Ag2SiS3 (space group C2/c); r2SCAN; hull distance 108 meV per atom; atomisation energy per atom 3.58 eV/atom; D$_{calc}$ 4.40 g/cc [observed: Ag2SiS3 (monoclinic, P21/c): density 4.3988 g/cm³ (calculated from X-ray cell)]
monoclinic GdNaO$_{12}$P$_{4}$ (space group P2$_{1}$/c, #14); r2SCAN; hull distance 0.0 meV per atom; atomisation energy per atom 5.57 eV/atom; D$_{calc}$ 3.58 g/cc
Ba5BiSbO2 (space group P4/mmm); r2SCAN+rVV10; hull distance 54 meV per atom; atomisation energy per atom 4.42 eV/atom; D$_{calc}$ 5.77 g/cc; ΔE$_{f}$ with SOC -1.952 eV/atom
monoclinic sodium actinium osmium oxide (NaAc$_{2}$OsO$_{6}$) (space group P2$_{1}$/c, #14); r2SCAN; hull distance 0.0 meV per atom; atomisation energy per atom 5.98 eV/atom; D$_{calc}$ 9.00 g/cc; ΔE$_{f}$ with SOC -2.649 eV/atom